According to r2SCAN+rVV10, Sc<sub>2</sub>NiSb (Amm2) has a unit cell volume (8 atoms) of 159.0 Å³ and a volume per atom of 19.88 Å³. At the GGA-PBEsol level, Mn<sub>2</sub>Co<sub>5</sub>RhAl<sub>8</sub> (I4/mmm) shows a unit cell volume (32 atoms) of 378.2 Å³. At the PET-OMAD-S+D3(BJ) (machine-learned potential) level, Li5AgCl6 (C2/m) shows a unit cell volume of 389.5 Å³ and a number of atoms in the cell of 24. At the GGA-PBEsol level, Ag<sub>2</sub>Ga<sub>2</sub>Se<sub>3</sub>S (C2) shows a unit cell volume of 375.4 Å³ and a number of formula units Z of 2. At the r²SCAN level, V<sub>6</sub>NiPd (Pm-3) shows a unit cell volume (8 atoms) of 105.4 Å³. At the r2SCAN+rVV10 level, C<sub>5</sub>H<sub>4</sub> (P1) shows a unit cell volume (Z = 5) of 366.8 Å³ and a volume per atom of 8.150 Å³. According to r²SCAN, Li7Ti11O24 (C2/m) has a unit cell volume of 877.8 Å³ and a number of atoms in the cell of 84. According to r2SCAN+rVV10, Li2MgZn5In10Te4Se18 (C2) has a unit cell volume of 4458 Å³ and a number of formula units Z of 4. At the r²SCAN level, NbRh (P2/m) shows a unit cell volume of 94.02 Å³, a number of formula units Z of 3 and a volume per atom of 15.67 Å³. At the GFN1-xTB (tight binding) level, zinc-blende SiGe shows a unit cell volume of 185.1 Å³ and a number of formula units Z of 4. At the rVV10 level, Al<sub>2</sub>S<sub>3</sub> (dialuminum trisulfide) (C2/m) shows a unit cell volume (Z = 4) of 454.3 Å³. According to SevenNet-l3i5 (machine-learned potential), MoW<sub>2</sub>Ru<sub>3</sub>Ni<sub>6</sub> (C2/m) has a unit cell volume (Z = 2) of 308.4 Å³ and a volume per atom of 12.85 Å³.